Computed values

We ran r²SCAN on LiPbOBr in P4/nmm, tetragonal and found that its mass density is 5.49 g/cm³, its formation energy ΔE<sub>cp</sub> relative to the most competing phases is 83 meV/atom and its cohesion energy is 3.58 eV atom⁻¹.
We ran r²SCAN on TlMgVO4 in P63 and found that its mass density is 4.72 g/cm³, its formation energy ΔE<sub>cp</sub> relative to the most competing phases is 28 meV/atom and its cohesion energy is 5.20 eV atom⁻¹.
We ran r²SCAN on YZrN<sub>2</sub> in I4<sub>1</sub>/amd, tetragonal and found that its mass density is 6.56 g/cm³, its formation energy ΔE<sub>cp</sub> relative to the most competing phases is 40 meV/atom, its cohesion energy is 6.78 eV atom⁻¹ and its density of states at the Fermi energy is 0.25 per eV per atom.
When KNa<sub>2</sub>CuO<sub>2</sub> in I4mm, tetragonal is calculated with r²SCAN, the mass density is 2.98 g/cm³ and the cohesion energy is 3.33 eV atom⁻¹.